Simulation summary

| Crystal | Symmetry | Functional | Energy above hull [meV/atom] | Cohesive energy [eV/atom] | Density [g/cm³] | Formation energy with spin-orbit coupling [eV/atom] |
|---|---|---|---|---|---|---|
| SiTe | Cmc2$_{1}$ | r2SCAN+rVV10 | 39 | 3.68 | 4.51 | -0.017 |